* beta-calcium tetraborate(100) surface, terminated by half a plane of CaO, with B beneath: r²SCAN empty surface states below conduction bottom 2.29 eV, tensile surface stress averaged over directions -1.5 N/m
* Nb$_2$O$_{11}$Te$_3$(011) surface [P2$_1$2$_1$2], terminated by O (out of TeO$_2$), with O, O, Te, O, TeO (out of TeO$_2$) and O beneath: r²SCAN empty surface states below conduction bottom 0.35 eV, tensile surface stress averaged over directions 0.7 N/m
* MoO$_8$Sc$_2$Zr(010) surface [Cmmm], terminated by 2 O, with Sc$_2$ZrMoO$_4$ beneath: r²SCAN empty surface states below conduction bottom 0.12 eV, tensile surface stress averaged over directions 0.9 N/m
* CaMg2Bi2 [P-3m1], (10-10) surface, ending in half a plane of Ca over MgBi: r2SCAN+rVV10 empty surface states below conduction bottom 0.19 eV, tensile surface stress averaged over directions -0.3 N/m